Calculated properties

AsBa6Sb3 (P2_1/c, no. 14) by r2SCAN+rVV10 => DOS effective mass md* of the conduction band 0.29 m_0, electron effective density of states (Nc) at 300 K 4e+18 cm^-3, E_CB2 − E_CB1 0.43 eV, hole effective mass mh* 3.5 m_0, m*_DOS,h 6.7 m_0, effective density of states for holes at T = 300 K 4.3e+20 cm^-3
CuF6Np (P-1, no. 2) by r²SCAN => saturation magnetic polarisation Js 0.20 T
Ag4Ge2MnS7 (Cc, no. 9) by r²SCAN => bulk modulus 56 GPa
TaVO4 (P21/c) by r2SCAN+U shifted to the HSE06 gap => real part of the refractive index at 589 nm with the electric field 7° off the a axis 2.28, refractive index along the b axis at 589 nm 2.28, refractive index at 589 nm nearly normal to the ab plane 2.38
Ti2Fe3Sn (P63/mmc) by r²SCAN => Vzz(Sn) -7.42 ×10²¹ V/m², EFG asymmetry parameter η at the Sn site 0.00
Pd2Rh3Ta3 (Pmmm, no. 47) by r²SCAN => G 103 GPa, elastic modulus 271 GPa, transverse contraction ratio 0.32, ρ 14.5 g/cm³, bulk modulus B 249 GPa, universal elastic anisotropy index 0.71
Bi3SbSe2Te4 (R3m) by PET-OMat-S+D3(BJ) (machine-learned potential) => atomic volume 31.5 Å³/atom
CoIrRh2 (Pmmm, no. 47) by r²SCAN => net spin moment 0.00 μ_B/atom
Fe2Pt (P6_3/mmc, no. 194) by r²SCAN => L* (CIELAB colour) 80, a* coordinate in CIELAB color space 0.00, CIELAB b* 0.00, metric chroma C*ab 0.00
KMn6O24P7 (P2_1/m, no. 11) by r2SCAN+U => effective hole mass along a direction tilted 13° from the normal to the a–b plane 17 m_0
BiO6PdSb (P312, no. 149) by r²SCAN => refractive index n⊥ for polarisation normal to c 2.669, refractive index for light polarized along the c axis 2.528
Ba3Mn2V4O14F2 (C2/m) by r2SCAN+U => mean onsite force constant of the barium atoms 93 N/m, mean onsite force constant of the manganese atoms 127 N/m, mean onsite force constant of the vanadium atoms 799 N/m, mean onsite force constant of the oxygen atoms 238 N/m, mean onsite force constant of the fluorine atoms 77 N/m